r2SCAN run on β-CeZnPO finished: ratio of bulk to shear moduli (K/G) = 1.73, longitudinal sound velocity = 5.42 km/s, vt = 3.10 km/s, vm = 3.44 km/s, Debye temperature (ΘD) = 391 K, minimal lattice thermal conductivity (k_min) = 0.94 W/m·K
r2SCAN+rVV10 run on ErW(CN)8·4H2O (P4/nmm) (remark: 4f levels left out) finished: energy above hull (E_hull) = 390 meV atom⁻¹, density = 2.53 g/cc, net magnetic moment excluding 4f moments = 0.00 μB per formula unit
r2SCAN+rVV10 shifted to the HSE06 gap run on K₃Tb₂SbTe₆ (#12) (remark: 4f levels left out) finished: calculated absorption onset energy minus bandgap = 0.13 eV, E_onset (direct absorption, α = 10/μm) = 2.58 eV, 589 nm absorption coefficient due to k-conserving transitions = 0.00 per μm, ideal solar cell efficiency η (thickness L = 0.5 μm, direct absorption) = 10.8 %
r2SCAN run on Li₂CuScO₄ (#119) finished: energy above hull (E_hull) = 40 meV atom⁻¹, cohesive energy per atom = 5.03 eV atom⁻¹, density = 4.22 g/cc
r2SCAN+rVV10 run on Ba₂InBi₄ (#139) finished: elastic modulus c11 = 74.3 GPa, elastic modulus c12 = 17.4 GPa, elastic modulus c13 = 22.2 GPa, elastic modulus c33 = 68.9 GPa, elastic modulus c44 = 23.5 GPa, elastic modulus c66 = 15.0 GPa
r2SCAN run on Hg₆Ge₂O₇ (#12) finished: principal component of the electric field gradient at the germanium site = 4.51 ×10²¹ V/m², η of the EFG at Ge = 0.50, unsigned quadrupole coupling constant (QCC) of Ge = 21.4 MHz, highest ν_NQR(Ge) = 3.49 MHz
r2SCAN run on SrBe2(PO4)2 (P21/c) finished: atomic volume = 12 A^3/atom
r2SCAN run on ordered Pd₃Sn₀.₇₅Ge₀.₂₅ (#123) finished: D(EF) with spin-orbit interaction = 0.24 per eV per atom
r2SCAN run on V₃Ru₄Si (#166) finished: E_f = -0.5 eV atom⁻¹
r2SCAN+rVV10 run on cubic cobalt chromite (100) deposited on tin selenide (010) (Cmcm) finished: interface separation energy = 0.95 J/m^2, shortest film–substrate distance = 2.18 Å, potential step due to the interface dipole = 0.50 eV
r2SCAN+rVV10 run on Pb₃AtBr₅ (#12) finished: energy above hull (E_hull) = 74 meV atom⁻¹, density = 5.80 g/cc, formation energy with SOC = -0.798 eV atom⁻¹
r2SCAN+rVV10 run on hexagonal ruthenium(101̄1) deposited on zircon-type zirconium silicate (110) (remark: this method failed a lab check: work of separation) finished: interface separation energy = 1.46 J/m^2
r2SCAN+U run on Li₈CoO₆ (#185) finished: average volume of lithium atoms by Bader partitioning = 3.0 Å^3, average volume of cobalt atoms by Bader partitioning = 9.0 Å^3, average volume of oxygen atoms by Bader partitioning = 17.7 Å^3
r2SCAN run on MgAu₄Al (#12) finished: D(EF) = 0.27 per eV per atom
HSE06 run on ε-Ni₃N, P substituting for N, sublattice concentration 1/6 finished: electronic density of states near the Fermi level (within about 0.4 eV) = 0.358 states/eV per atom
r2SCAN run on Ba₂WCuO₆ (#139), under biaxial strain of +1% in the (001) plane finished: lattice parameter a = 5.611 Å, lattice parameter c = 8.645 Å, density = 7.540 g/cc, average nearest-neighbor distance = 2.119 Å, smallest first-neighbour distance of copper = 2.022 Å, longest Cu bond length in the first coordination shell = 2.022 Å
r2SCAN+rVV10 run on C₁₀H₁₅Br₂N₃Zn (#2) finished: density of states effective mass for electrons = 3.7 m_e, NC (300 K) = 1.7e+20 cm^-3, energy separation to the next conduction band = 0.18 eV, hole effective mass mp* = 4.9 m_e, density-of-states mass md* for holes = 5.8 m_e, effective density of states in the valence band at 300 K = 3.5e+20 cm^-3
r2SCAN run on Ru2Ga13 (P-1) finished: principal component of the electric field gradient at the ruthenium site = -2.17 ×10²¹ V/m², η of the EFG at Ru = 0.38, unsigned quadrupole coupling constant (QCC) of Ru = 24.1 MHz, highest ν_NQR(Ru) = 7.04 MHz
r2SCAN run on BaAu₆Al₄ (#1) finished: E_f = -0.5 eV atom⁻¹
LDA run on TaW (#227) finished: wavenumber of the lowest-lying optical phonon at the Brillouin zone centre (negative if imaginary) = 167.4 cm-1
r2SCAN run on chalcopyrite BeSiP₂ finished: hole Fröhlich parameter αh = 0.145, hole-polaron binding energy Eb = 9.6 meV, mean energy of the longitudinal polar phonons = 66 meV
r2SCAN run on Hf4Ni3Pt (Pmm2) finished: D(EF) with spin-orbit interaction = 0.55 per eV per atom, cohesive energy including spin-orbit coupling = 6.04 eV atom⁻¹
r2SCAN+rVV10 with HSE06 band edges run on 1T-ZrS₂ (#164), Zr self-interstitial, in the growth environment that most promotes this defect finished: defect formation energy ΔHD,q (q = +4, EF = EV) = -4.31 eV, defect formation energy ΔHD,q (q = +3, EF = EV) = -3.15 eV
band alignment (HSE06, as a correction to r2SCAN) run on zircon-type HfSiO₄, (100)-oriented surface finished: HSE06 conduction band offset relative to InP = 2.33 eV, valence-band discontinuity ΔEv seen by holes from InP (HSE06 hybrid functional) = 3.56 eV, limiting band-offset barrier for carriers from InP at the most stable face (HSE06) = 2.33 eV
r2SCAN+rVV10 run on Bi₂CuF₁₂ (#2) finished: Cu-projected spin moment magnitude from a calculation with spin-orbit coupling = 0.80 μB, total spin magnetic moment with spin-orbit coupling = 1.00 μB per formula unit
r2SCAN run on NbMoCu (P4/nmm) finished: wavenumber of the lowest-lying optical phonon at the Brillouin zone centre (negative if imaginary) = 96.48 cm-1
r2SCAN run on MgNiRuGe (#216) finished: unscreened plasma frequency = 4.56 eV, rms band velocity at the Fermi level = 4.80 ×10⁵ m/s, product of electrical resistivity ρ and carrier mean free path λ = 13.6 ×10⁻¹⁶ Ω m²
r2SCAN+rVV10 run on La₃YSb₃ (#5) finished: unscreened plasma frequency = 1.89 eV, rms band velocity at the Fermi level = 1.96 ×10⁵ m/s, product of electrical resistivity ρ and carrier mean free path λ = 28.6 ×10⁻¹⁶ Ω m², lowest plasma frequency ωp = 1.83 eV, largest principal value of ωp = 1.96 eV, product of resistivity and electron mean free path along the most favourable axis = 27.4 ×10⁻¹⁶ Ω m²
r2SCAN+rVV10 run on L12 ScRh₃(110) deposited on rhombohedral bismuth telluride (0001) finished: shortest film–substrate distance = 2.54 Å
r2SCAN+U run on In₂MoO₅ (#14) finished: atomic volume = 12 A^3/atom
HSE06+D3 run on CuInTeS (#9) finished: calculated smallest valence-to-conduction band separation at the same k-point = 1.26 eV, calculated SOC-corrected band gap = 1.17 eV, density = 5.74 g/cc, formation energy with respect to competing phases = 21 meV atom⁻¹
HSE06 run on HgZn₂BeSe₄ (#121) finished: calculated smallest valence-to-conduction band separation at the same k-point = 2.13 eV, calculated SOC-corrected band gap = 2.00 eV